La<sub>4</sub>Pt in P2/m by PBEsol -> average distance from the La site to its first coordination shell 2.879 Å